Simulation summary

We ran PBEsol on CoSb2O6 (P-31m) and found that its lowest optical phonon at the zone centre (negative if imaginary) is 105.6 cm⁻¹. We ran r2SCAN+D3(BJ) on In2Ga2S3Se (Cm) (+3% biaxial strain in the (100) plane) and found that its lowest optical phonon at the zone centre (negative if imaginary) is 53.97 cm⁻¹. When GeSn2S3Se3 (R3) is calculated with r2SCAN+D3(BJ), the lowest optical phonon at the zone centre (negative if imaginary) is 67.04 cm⁻¹. When VSe2 (R3m) (at 4 GPa) is calculated with LDA, the lowest optical phonon at the zone centre (negative if imaginary) is 141.1 cm⁻¹. We ran GFN1-xTB (tight binding) on ordered AlP0.25As0.75 (Pmm2) and found that its lowest optical phonon at the zone centre (negative if imaginary) is 57.55 cm⁻¹. When MgLuCu2 (Fm-3m) is calculated with HISS, the lowest optical phonon at the zone centre (negative if imaginary) is 84.08 cm⁻¹. We ran r2SCAN on YSeF (P4/nmm) and found that its lowest optical phonon at the zone centre (negative if imaginary) is 98.42 cm⁻¹, its mean electronic relative permittivity is 6.143 and its long-wavelength refractive index (mean over directions) is 2.478. We ran PBEsol on IrAg2CuAl4 (P3m1) (+0.8% uniaxial strain along [11-20]) and found that its lowest optical phonon at the zone centre (negative if imaginary) is 38.74 cm⁻¹. We ran PBEsol on WAlS4 (Cmmm) (+1.8% shear strain between [100] and [001]) and found that its lowest optical phonon at the zone centre (negative if imaginary) is -137.4 cm⁻¹. When Zr2SnS2Se4 (P3m1) is calculated with r2SCAN+D3(BJ), the lowest optical phonon at the zone centre (negative if imaginary) is 21.29 cm⁻¹. When Zr2VFe3 (R-3m) (at 8 GPa) is calculated with MACE-MPA-0 (machine-learned potential), the lowest optical phonon at the zone centre (negative if imaginary) is 130.7 cm⁻¹. We ran SevenNet-l3i5 (machine-learned potential) on ordered Cs0.5Rb1.5NiO2 (Amm2) and found that its lowest optical phonon at the zone centre (negative if imaginary) is 31.22 cm⁻¹. When WInO4 (P21/c) is calculated with r2SCAN, the lowest optical phonon at the zone centre (negative if imaginary) is 88.29 cm⁻¹. We ran MACE-MPA-0 (machine-learned potential) on In2PBi (P3m1) and found that its lowest optical phonon at the zone centre (negative if imaginary) is 22.90 cm⁻¹. When InAgSSe (R-3m) is calculated with PBEsol, the lowest optical phonon at the zone centre (negative if imaginary) is 34.82 cm⁻¹. When GeS2 (I-42d) (+2.4% biaxial strain in the (110) plane, other dimensions held) is calculated with r2SCAN, the lowest optical phonon at the zone centre (negative if imaginary) is 93.73 cm⁻¹. When BaGeAs2O8 (C2/m) is calculated with PBEsol, the lowest optical phonon at the zone centre (negative if imaginary) is 53.16 cm⁻¹, the mean electronic relative permittivity is 3.397 and the long-wavelength refractive index (mean over directions) is 1.843. We ran PET-MAD-S 1.6 (machine-learned potential) on NbSbS (Immm) and found that its lowest optical phonon at the zone centre (negative if imaginary) is -46.63 cm⁻¹. When TaRhNiAu (I-4m2) is calculated with MACE-MPA-0 (machine-learned potential), the lowest optical phonon at the zone centre (negative if imaginary) is 91.53 cm⁻¹. We ran MACE-MPA-0 (machine-learned potential) on Ta2TiSi3C6 (P3m1) (+1.2% shear strain between [0001] and [11-20]) and found that its lowest optical phonon at the zone centre (negative if imaginary) is 47.37 cm⁻¹. We ran r2SCAN on ordered Cd0.5Hg0.5S0.5Se0.5 (P3m1) and found that its lowest optical phonon at the zone centre (negative if imaginary) is 16.99 cm⁻¹. We ran PBEsol on TiTaCo2Si2 (Amm2) (-3.6% biaxial strain in the (010) plane, other dimensions held) and found that its lowest optical phonon at the zone centre (negative if imaginary) is 121.6 cm⁻¹. We ran PET-OMAD-S (machine-learned potential) on Ti5Te (Cmmm) (at 12 GPa) and found that its lowest optical phonon at the zone centre (negative if imaginary) is 95.19 cm⁻¹. When 4H-Au (P63/mmc) is calculated with LDA+SOC, the lowest optical phonon at the zone centre (negative if imaginary) is 30.80 cm⁻¹. When Y2PdCdAl4 (Amm2) is calculated with PBEsol, the lowest optical phonon at the zone centre (negative if imaginary) is 92.47 cm⁻¹, the electron-phonon coupling constant λ is 0.291 and the electrons' mean free path at 300 K is 7.163 nm. When Zr2ReRh (P4/mmm) (on the lattice of Zr2FeRh) is calculated with HSE06, the lowest optical phonon at the zone centre (negative if imaginary) is 123.9 cm⁻¹. When La3SnO (Pm-3m) (+1.6% biaxial strain in the (001) plane, other dimensions held) is calculated with LDA, the lowest optical phonon at the zone centre (negative if imaginary) is 87.72 cm⁻¹. We ran PET-MAD-S 1.6 (machine-learned potential) on Nb4Co3Ir (I4/mmm) (-4.5% uniaxial strain along [110]) and found that its lowest optical phonon at the zone centre (negative if imaginary) is 46.64 cm⁻¹. We ran PET-OMat-S (machine-learned potential) on GdCuO2 (P63/mmc) (at 1.5 GPa) and found that its lowest optical phonon at the zone centre (negative if imaginary) is 40.27 cm⁻¹. We ran MACE-MPA-0 (machine-learned potential) on Au2CuSbSe4 (I-42m) (at 1.5 GPa) and found that its lowest optical phonon at the zone centre (negative if imaginary) is 10.39 cm⁻¹. When ordered CuIn0.5Al0.5S2 (I-42m) (-4.5% uniaxial strain along [001], other dimensions held) is calculated with r2SCAN, the lowest optical phonon at the zone centre (negative if imaginary) is 67.11 cm⁻¹. When Ca2TeH2 (I4/mmm) is calculated with PET-MAD-S 1.6 (machine-learned potential), the lowest optical phonon at the zone centre (negative if imaginary) is 113.5 cm⁻¹.